1. KIrPtB2 (Fdd2): DFT-PBE net moment 0.00 μB/formula unit
2. Hg9Te5 (P3m1): DFT (r2SCAN) net moment 0.00 μB per formula unit
3. BiFeO3 (R3c): GAM (remark: not the ground state) total spin moment 5.0 μB per formula unit
4. Sr2RhO4 (I4_1/acd): DFT (r2SCAN) (remark: the magnetic order is undecided) total magnetic moment 1.00 μB per formula unit
5. Ba6Sr4Mg2Ga2OsTa2W3O30 (Immm): r²SCAN+U magnetic moment 0.00 μB per formula unit
6. TlGe2Te3 (Imm2): DFT (r2SCAN) magnetic moment 0.00 μB/formula unit
7. Tl2Cu2PuTe4 (C2/m): r²SCAN+rVV10 magnetic moment 0.00 μB/formula unit
8. Li5InTe3 (Pnma): r²SCAN+rVV10 magnetic moment per formula unit 0.00 μB
9. Rb2V2BrCl5 (Amm2): HSE03 (remark: not the ground state; doubtful: it relaxed to a cell whose proportions differ from the given one's by over 8%) magnetic moment 6.0 μB/formula unit
10. MnZnSe2 (P-4m2): DFT (LDA) (remark: not the ground state) magnetic moment per formula unit 4.97 μB
11. CdSnS2 (Pnma): DFT (r2SCAN) net moment 0.00 μB/formula unit
12. orthorhombic YMnO3 (Pnma): DFT-PBE net magnetic moment per formula unit 0.00 μB